Calculated properties

crystal	symmetry	case	method	remark	result
rutile GeO2	P42/mnm	Si on Ge's site next to a vacancy of O	DFT-HSE06	-	metastable transition level above valence band (+2/+1) 2.85 eV; metastable transition level below conduction band (+2/+1) 0.89 eV; metastable transition level above valence band (+1/0) 2.53 eV; metastable transition level below conduction band (+1/0) 1.21 eV
triclinic Ag1 Al1 Br1 Cl3	P1	-	DFT (LDA)	-	bulk modulus 16 GPa
rhombohedral As3 La8 N1 Se4	R3̄m	-	r²SCAN+rVV10	-	nearest neighbours (La–N) 2.79 Å; nearest neighbours (La–As) 2.99 Å; nearest neighbours (La–Se) 3.04 Å
Sr2YZn4Si4	Immm	-	DFT-r2SCAN	-	plasma frequency 3.50 eV; rms Fermi velocity 4.98 ×10⁵ m/s; resistivity times mean free path 21.7 ×10⁻¹⁶ Ω m²; lowest plasma frequency 1.94 eV; highest plasma frequency 4.13 eV; resistivity times mean free path along best axis 16.5 ×10⁻¹⁶ Ω m²
monoclinic Al1 H1 Se2	Pm	-	r²SCAN+rVV10	-	distance to the next valence band 0.01 eV
hexagonal Al1 Hf1 Ti6	P6̄m2	superlattice with 1/1 periodicity	DFT-r2SCAN	-	density of states within about 0.4 eV of the Fermi level 0.977 states/eV per atom
monoclinic Cs1 Cu1 F6 Ge1	C2	-	DFT-r2SCAN	-	nearest neighbours (Ge–F) 1.78 Å; nearest neighbours (Cu–F) 1.91 Å; nearest neighbours (Cs–F) 2.98 Å
La2Ni3	Cmcm	-	DFT-r2SCAN	-	plasma frequency 2.30 eV; rms Fermi velocity 2.32 ×10⁵ m/s; resistivity times mean free path 24.7 ×10⁻¹⁶ Ω m²; lowest plasma frequency 1.60 eV; highest plasma frequency 2.74 eV; resistivity times mean free path along best axis 19.0 ×10⁻¹⁶ Ω m²
trigonal Co1 O6 Pt2	P3̄1m	-	r²SCAN+U	-	electrons per atom (filled shells, Co 3d) 7.1; band centre from the Fermi level (filled shells, Co 3d) -3.25 eV; electrons per atom (filled shells, Pt 5d) 7.4; band centre from the Fermi level (filled shells, Pt 5d) -4.36 eV; electrons per atom (filled shells, O 2p) 4.8; band centre from the Fermi level (filled shells, O 2p) -3.93 eV
potassium gallium hydride (KGaH)	C2/m	potassium-site rubidium, sublattice concentration 1/24	DFT-r2SCAN	-	lattice constant a 8.107 Å; lattice constant b 4.700 Å; lattice constant c 7.353 Å; mean distance from the doped site to its 4 nearest neighbours 2.798 Å; change in volume per atom 0.498 %
hexagonal Ag1 Au1 Sb2 Sr2	P6̄m2	-	r²SCAN+rVV10	-	states at the Fermi level 0.014 per eV per atom
amorphous B55Mg29Ca16 oxide	-	-	DFT-r2SCAN	a learned potential made the glass	static dielectric constant 7.635
rhombohedral O3 Sn1 Zr1	R3̄	free holes	r²SCAN + SOC	-	highest power factor over relaxation time (300 K) 3.2 ×10¹⁰ W/(m K² s); highest power factor over relaxation time (600 K) 8.6 ×10¹⁰ W/(m K² s); highest power factor over relaxation time (900 K) 15 ×10¹⁰ W/(m K² s)
triclinic Hf3 O8 Ti1	P1̄	Hᵢ, in the growth regime where the defect forms most readily	r²SCAN with HSE06 band edges	-	formation energy with Fermi level at valence band top (charge +1) -1.90 eV; formation energy with Fermi level at valence band top (charge 0) 1.88 eV; formation energy with Fermi level at valence band top (charge -1) 5.87 eV
rhombohedral Ho1 Rb1 Se2	R3̄m	-	r²SCAN+rVV10	-	mean electron mass 0.50 electron masses
tetragonal Ag2 Au1 Mn1 S4	I4̄2m	ε_biax = -0.5% in the (001) plane	DFT-r2SCAN	-	lattice constant a 5.630 Å; lattice constant c 10.88 Å; density 5.739 g/cm³; mean distance to the nearest neighbour 2.308 Å; shortest distance from Mn to its first shell of neighbours 2.200 Å; longest distance from Mn to its first shell of neighbours 2.200 Å
CdAlSbTe	R3m	interstitial H	r²SCAN+rVV10 with HSE06 band edges	-	transition level above valence band (+1/-1) 0.87 eV; transition level below conduction band (+1/-1) 0.91 eV
monoclinic Ba1 Mo3 O10	P2₁/c	-	DFT-r2SCAN	-	shear modulus 31 GPa; Young's modulus 77 GPa
orthorhombic Br7 K1 Sn2 Tl2	Imm2	-	r²SCAN+rVV10	-	energy of formation -1.00 eV per atom
(100) monoclinic In4 Pd1 Sr1 surface	P2₁/m	t_film = 8.8 Å	DFT-PBEsol	-	surface energy 0.87 J/m²
Rb2UTe3O12	R-3m	-	DFT-r2SCAN	-	states at the Fermi level 0.090 per eV per atom
La2Ni6B	R-3m	-	DFT-r2SCAN	-	mean Bader charge (La) 1.24 e; mean Bader charge (Ni) -0.32 e; mean Bader charge (B) -0.54 e
rhombohedral Co1 Ga4 Rh2	R3̄m	-	DFT-r2SCAN	-	energy of formation -0.47 eV per atom
InGa2MoO6	C2/c	-	r²SCAN+U	-	mean Bader charge (In) 1.97 e; mean Bader charge (Ga) 1.94 e; mean Bader charge (Mo) 2.01 e; mean Bader charge (O) -1.31 e